DFT results

formula & symmetry & functional & HSE06 fully quasi-harmonic mean linear CTE at 300 K [ppm/K] \\
\hline
La$_{2}$RuRh$_{4}$B$_{4}$ & No. 69 & fully quasi-harmonic phonons in HSE06 (with r2SCAN's k-mesh correction) & 7.3 \\